crystal; symmetry; system; method; remark; result
Mg2SnVO6; P1; at 600 K; r2SCAN+U; -; "a-axis lattice thermal conductivity 4.8 W/mK; b-axis lattice thermal conductivity 4.8 W/mK; LTC along the c-axis 4.7 W/mK"
BiMnWO6; Cc; -; r2SCAN+U; -; "ratio of bulk to shear moduli (K/G) 1.58; longitudinal wave speed c_L 4.42 km/s; shear-wave speed c_s 2.59 km/s; average elastic wave velocity v_m 2.87 km/s; T_D 363 K; κ_min 0.96 W/mK"
hexagonal AlRh6Si4; P-6m2, no. 187; -; SOGGA; -; D(E) averaged from about 0.4 eV below to about 0.4 eV above E_F 0.388 states/eV per atom
Sc3GeSe2; Immm; -1.5% uniaxial strain along [100]; r2SCAN; -; minimum optical phonon frequency ω_min at the Γ point (imaginary modes negative) 111.9 1/cm
GdNiSb; F-43m; -; r2SCAN and HSE06; -; "longitudinal piezoelectric e constant maximised over direction 0.43 C m⁻²; max. longitudinal piezo coefficient d 4.7 pC/N; maximum shear piezoelectric coefficient d 8.1 pC/N; absolute value of the hydrostatic piezoelectric modulus d_h 0.0 pC/N; effective g_33 along the optimum direction 27.8 mV m/N; largest squared electromechanical coupling coefficient for thickness vibration 0.7 %"
orthorhombic Pd5PtIn2; Pbam, no. 55; -; r2SCAN; -; average imaginary part of the interband relative permittivity (800–2500 nm) 28
trigonal SiSn; P3m1, no. 156; -; GLLB-SC; -; harmonic mean of the directional hole effective masses 0.138 m0
Cu2CdSnSe2S2; C2; S vacancy, in the growth that favours it most; r2SCAN with HSE06 band edges; further charges may be stable; defect formation energy at mid-gap 0.96 eV
monoclinic MgNbVO2F8; Cm, no. 8; -; BEEF-vdW; -; volume 15.9 Å³ per atom
orthorhombic Ba2PbF6; Immm, no. 71; -0.8% (010) biaxial strain; DD-RSH-CAM; -; calculated band gap E_g 8.88 eV
rhombohedral In3GaAl3P7; R3m, no. 160; +2% (0001) biaxial strain; MACE-MPA-0 (machine-learned potential); -; volume 23.8 Å³ per atom
hexagonal Cs2HfGe3O9; P63/m, no. 176; -; r2SCAN; -; "rms vibrational amplitude of cesium along a single axis at T = 298 K 0.126 Å; rms vibrational amplitude of hafnium along a single axis at T = 298 K 0.072 Å; rms vibrational amplitude of germanium along a single axis at T = 298 K 0.074 Å; rms vibrational amplitude of oxygen along a single axis at T = 298 K 0.118 Å"